1. SnLiNaBr4 (Imma): r2SCAN E_g (r2SCAN, no SOC) 2.91 eV
2. Bi2Pd9La (P4/mmm): r2SCAN Bi NQCC (absolute value) 40.8 MHz, max. NQR freq. (Bi) 6.80 MHz